Bi2Si3O9 [P6_3/m] by DFT-PBEsol => hole mass (harmonic mean over directions) 1.951 m_e
In2ScAlO6 [C2/m] by DFT-r2SCAN => hole mass (harmonic mean over directions) 1.391 m_e
sulfuryl chloride [Fdd2] by r2SCAN+D3(BJ) (remark: doubtful: it relaxed to a cell whose proportions differ from the given one's by over 8%) => hole mass (harmonic mean over directions) 5.319 m_e
Be8CoIrAl2 [P-4m2], uniaxial strain ε = +0.5% along [100] by DFT-r2SCAN => hole mass (harmonic mean over directions) 0.295 m_e, energy relative to the unstrained cell 0.262 meV/atom, uniaxial stress, positive in tension 1.919 GPa
Li4HF3 [Pm-3m], uniaxial strain ε = -0.75% along [111] by DFT-r2SCAN (remark: doubtful: the differences between the cells may be largely numerical noise or rounding) => hole mass (harmonic mean over directions) 2.066 m_e
YAgSnTe3 [P2_1/m] by DFT-r2SCAN => hole mass (harmonic mean over directions) 0.415 m_e
urea (CH4N2O), pressure: 6 GPa by r2SCAN+rVV10 => hole mass (harmonic mean over directions) 4.055 m_e
Ca2CrO3I [P4/nmm], on the lattice of Ca2CrO3Br by r2SCAN+rVV10 => hole mass (harmonic mean over directions) 2.817 m_e, largest spin moment on one atom 2.387 μB, orbital moment of the most magnetic element -0.021 μB
Cu2Ga2STe3 [C2] by DFT (LDA) => hole mass (harmonic mean over directions) 0.135 m_e
Zn2AsN3 [Cmc2_1] by r2SCAN+D3(BJ) => hole mass (harmonic mean over directions) 0.931 m_e
CsBrCl2 [P63/mmc], +3% biaxial strain in the (0001) plane by vdW-DF (remark: doubtful) => hole mass (harmonic mean over directions) 2.360 m_e
Li2ScAlO4 [I-42m] by TASK => hole mass (harmonic mean over directions) 2.684 m_e
SrCaPd2O6 [Amm2], uniaxial strain ε = -2.4% along [010] by DFT-r2SCAN => hole mass (harmonic mean over directions) 2.115 m_e, energy relative to the unstrained cell 6.322 meV/atom, uniaxial stress, positive in tension -6.910 GPa
C24H22N2O4 [P-1] by DFT (LDA) (remark: doubtful) => hole mass (harmonic mean over directions) 3.123 m_e
Li2ZnBr2Cl2 [Cmm2] by DFT-r2SCAN (remark: doubtful) => hole mass (harmonic mean over directions) 1.187 m_e
Cs2NaIrO6 [Fm-3m] by TASK (remark: doubtful) => hole mass (harmonic mean over directions) 5.557 m_e
TiGeO4 [P2_1], periodic 4/4 multilayer by SG4 (remark: doubtful) => hole mass (harmonic mean over directions) 3.391 m_e
MgCd2Te3 [Cc], uniaxial strain ε = +1% along [010] by DFT-r2SCAN => hole mass (harmonic mean over directions) 0.316 m_e, energy relative to the unstrained cell 0.380 meV/atom, uniaxial stress, positive in tension 0.386 GPa
CsHgGaF6 [P312] by DFT-PBEsol (remark: doubtful: two programs disagree under PBEsol) => hole mass (harmonic mean over directions) 8.669 m_e
stannite copper zinc germanium sulfide [I-42m], uniaxial strain ε = +3% along [001] by DFT-PBEsol => hole mass (harmonic mean over directions) 0.236 m_e, median energy of the optical transitions 3.931 eV, energy relative to the unstrained cell 3.065 meV/atom, uniaxial stress, positive in tension 1.884 GPa
zinc silicon nitride [R-3m] by MGGAC => hole mass (harmonic mean over directions) 0.687 m_e
TaNS [R-3m] by rev-vdW-DF2 => hole mass (harmonic mean over directions) 2.168 m_e
Rb2MgCdF6 [Fm-3m], +2% biaxial strain in the (001) plane by DFT-PBEsol (remark: doubtful: two programs disagree under PBEsol) => hole mass (harmonic mean over directions) 7.422 m_e
RhAl3S6 [R-3] by DFT (LDA) => hole mass (harmonic mean over directions) 2.254 m_e, shear modulus (Hill average) 53.00 GPa, Young's modulus (Hill average) 131.9 GPa, elastic constant C11 172.9 GPa, elastic constant C12 46.76 GPa
Mg4Hg2Te5S [P1] by DFT-r2SCAN => hole mass (harmonic mean over directions) 0.371 m_e, highest zone-centre vibration of the computed cell 323.2 cm⁻¹, energy of mixing from Mg2HgTe3 and Mg2HgS3 in the Cc structure 30.15 meV/atom
Li2YRhO4 [P2/m] by DFT-r2SCAN (remark: doubtful) => hole mass (harmonic mean over directions) 2.474 m_e
MgSc2SnN4 [I-42m] by N12 => hole mass (harmonic mean over directions) 1.749 m_e
magnesium cyanamide [C2/m] by DFT (LDA) => hole mass (harmonic mean over directions) 1.207 m_e
Ag2AlBS4 [I-4] by DFT-r2SCAN => hole mass (harmonic mean over directions) 0.914 m_e
C38H52N2Se2 [P-1] by r2SCAN+D3(BJ) (remark: doubtful: the cell isn't fully relaxed) => hole mass (harmonic mean over directions) 1.616 m_e
HfZrO6 [Pm] by rev-vdW-DF2 (remark: doubtful) => hole mass (harmonic mean over directions) 8.982 m_e
In2GaAlSb4 [R3m] by LAK (remark: doubtful: the gap is so narrow that the bands may be inverted) => hole mass (harmonic mean over directions) 0.075 m_e